Within r2SCAN, Ag$_4$Au$_3$Sn$_2$ (No. 12) is found to have a cell volume (18 atoms) of 343.8 Å³. K$_2$ZnTiO$_4$ (No. 29) was studied in r2SCAN, where its cell volume (64 atoms) equals 1012 Å³. W$_2$Se$_3$S (No. 8) was studied in CHGNet 0.3.0+D3(BJ) (machine-learned potential), where its cell volume equals 464.2 Å³, its number of formula units Z equals 4 and its volume per atom equals 19.34 Å³. KBaAg2Te4 (I4mm) was studied in r2SCAN+rVV10, where its cell volume equals 490.9 Å³ and its number of atoms in the cell equals 16. Within MACE-MPA-0 (machine-learned potential), Fe$_6$Sc$_2$N (No. 123) is found to have a cell volume of 109.0 Å³ and a number of atoms in the cell of 9. Ni$_4$AlGe$_3$ (No. 146) was studied in r2SCAN, where its cell volume (hexagonal axes, 24 atoms) equals 298.1 Å³ and its volume per atom equals 12.42 Å³. Within PBE, ordered Cs$_{0.75}$K$_{0.25}$Cl (No. 229) is found to have a cell volume of 565.9 Å³ and a number of atoms in the cell of 16. Within r2SCAN+rVV10, AgZnGaTe3 (C2221) is found to have a cell volume of 706.1 Å³ and a number of formula units Z of 4. Within MS2, rocksalt YS (No. 225) is found to have a cell volume of 167.1 Å³ and a number of atoms in the cell of 8. BiRuTe (P21/c) was studied in r2SCAN+rVV10, where its cell volume (12 atoms) equals 280.2 Å³. Within PET-MAD-S 1.6 (machine-learned potential), Cu3Ni3In2Sb2 (Pmm2) is found to have a cell volume of 161.7 Å³, a number of formula units Z of 1 and a volume per atom of 16.17 Å³. Cu$_2$Sn (No. 194) was studied in r2SCAN+rVV10, where its cell volume equals 92.46 Å³ and its number of atoms in the cell equals 6. Within r2SCAN+U, Ba$_2$Co$_2$O$_5$ (No. 62) is found to have a cell volume of 526.0 Å³ and a number of atoms in the cell of 36. Within rMS-RPBEl, hcp Rh is found to have a cell volume (2 atoms) of 27.48 Å³. Within PBEsol, Ba3Nb2TiO9 (P-3m1) is found to have a cell volume (Z = 1) of 197.8 Å³ and a volume per atom of 13.19 Å³. Within PET-OMat-S (machine-learned potential), TaFeP (No. 62) is found to have a cell volume (Z = 4) of 152.1 Å³. Mg$_2$VSb$_3$ (No. 63) was studied in SevenNet-l3i5 (machine-learned potential), where its cell volume equals 673.1 Å³ and its number of formula units Z equals 4. Within r2SCAN+D3(BJ), BeCl$_2$ (No. 164) is found to have a cell volume of 51.67 Å³, a number of atoms in the cell of 3 and a volume per atom of 17.22 Å³. KSnP (No. 187) was studied in r2SCAN+rVV10, where its cell volume equals 174.2 Å³ and its number of formula units Z equals 2. Within PBEsol, TiMo (No. 67) is found to have a cell volume (Z = 4) of 126.2 Å³ and a volume per atom of 15.77 Å³. Within r2SCAN+U+rVV10, NH$_4$MnPO$_4$·H$_2$O (No. 62) is found to have a cell volume of 483.8 Å³ and a number of atoms in the cell of 56. Within PBEsol, body-centered tetragonal In is found to have a cell volume (2 atoms) of 51.05 Å³. CeEuAgTe$_2$Se (No. 63) was studied in r2SCAN+rVV10, where its cell volume (24 atoms) equals 699.4 Å³. Within SevenNet-0 (machine-learned potential), GeSiCSn (P3m1) (remark: doubtful: it relaxed to a cell whose proportions differ from the given one's by over 8%) is found to have a cell volume of 220.6 Å³ and a number of atoms in the cell of 12.